Computed values

| Formula | Space group | Theory | Remark | Net magnetic moment [μB/formula unit] |
|---|---|---|---|---|
| Ag1 Co1 Cu4 | Pm | PBE | another spin order may be lower | 1.35 |
| As7 Sb1 | R3 | r²SCAN+rVV10 | - | 0.00 |
| Li2ReCl6 | P-31m | r2SCAN | - | 0.00 |
| Ir1 La4 | I41/amd | PBEsol | - | 0.00 |
| O7 Sr3 Zr2 | I4/mmm | r²SCANh | - | 0.00 |
| Mg3 S2 Se1 | Immm | r²SCAN+rVV10 | - | 0.00 |
| Cu1 Hf5 Sn3 | P63/mcm | PBEsol | - | 0.00 |
| Zn15PdTe15 | Pmn21 | r2SCAN | - | 0.00 |
| Co4 Ge1 Mn3 | Cmcm | PBEsol | doubtful: it relaxed to a cell whose proportions differ from the given one's by over 8%; another spin order may be lower | 12.99 |
| Mn1 O3 V1 | Pna21 | r²SCAN+U | - | 0.00 |
| La1 Ni1 O3 Rb1 | C2/m | PBE+U | - | 0.00 |
| C2 Ho1 Li1 N4 | Pnma | r²SCAN+rVV10 | 4f moments left out | 0.00 |
| Cl2 F1 Pu1 | R3m | r²SCAN+rVV10 | - | 5.0 |
| CdI2-type MgI2 | P-3m1 | HSE06+D3 | - | 0.00 |
| Br6 Hf1 Tl2 | P21/c | r²SCAN+rVV10 | - | 0.00 |
| Zn8SeS7 | Pmn21 | r²SCAN+rVV10 | - | 0.00 |